According to HSE06, Cu-site Mg in CuScS<sub>2</sub> (copper scandium sulfide) (space group No. 156) has an ε(1+/0) − E<sub>v</sub> of 1.86 eV and a donor ionization energy (1+/0) of 0.04 eV.
According to r2SCAN, AgAlGe<sub>2</sub>O<sub>6</sub>(1 1 0) (space group No. 15) (terminated by O over Ag) has a height of occupied surface states above the valence-band maximum (VBM) of 0.85 eV, an onset of empty surface states below the bulk CB edge of 0.12 eV and an azimuthally averaged tensile surface stress of 1.8 N/m.
At the LDA level, Ba<sub>2</sub>Sc<sub>2</sub>O<sub>5</sub> (barium scandium oxide) (space group No. 123) shows a formation energy per atom of -3.47 eV per atom.
At the r2SCAN level, YAgZn<sub>4</sub> intermetallic (space group No. 216) shows a lightness in the CIE L*a*b* color space of 86, a CIELAB a* of -3, a CIE 1976 b* coordinate of 8 and a C* of 9.
At the r2SCAN level, MoOsB<sub>4</sub> (molybdenum osmium boride) (space group No. 187) shows a shear elastic modulus of 243 GPa and a Young's modulus E of 582 GPa.
According to optB86b-vdW, Sn<sub>4</sub>As (tin arsenide) (space group No. 166) has a formation energy per atom of -0.01 eV per atom.
According to r2SCAN, Nb7ReRh8 (space group C2/m) (far pair) has an average DOS within approximately ±0.4 eV of the Fermi level of 0.726 states/eV per atom.
At the r2SCAN+rVV10 level, NbSe<sub>2</sub>(0001) (P6<sub>3</sub>/mmc) grown on ZrB<sub>2</sub>(10-11) (P6/mmm) shows a work of separation (WoS) of 1.59 J m-2, a shortest interatomic distance across the interface of 2.10 angstrom and a contact potential V<sub>c</sub> of 1.59 eV.
According to r2SCAN, SrPtIn<sub>2</sub> intermetallic (space group No. 63) has a 450 nm reflectance of 54 %, a 550 nm reflectance of 48 %, a 633 nm reflectance of 52 % and a 650 nm reflectance of 53 %.
According to MS1, RuIrO<sub>4</sub> (ruthenium iridium oxide) (space group No. 31) ((001) biaxial strain, ε<sub>∥</sub> = +2.4%, ε<sub>⊥</sub> = 0) has an average DOS within approximately ±0.4 eV of the Fermi level of 0.462 states/eV per atom, a strain energy per atom of 23.05 meV per atom and an average in-plane stress (tensile positive) of 14.40 GPa.
According to r2SCAN, NiCuZn (space group I4mm) has a N_3d(E<sub>F</sub>) of Ni in states/(eV·Ni atom) of 0.51, a N_3d(E<sub>F</sub>) of Cu in states/(eV·Cu atom) of 0.10 and a N_3d(E<sub>F</sub>) of Zn in states/(eV·Zn atom) of 0.010.
At the r2SCAN level, RhPdInSn intermetallic (space group No. 216) shows a B<sub>0</sub> of 145 GPa.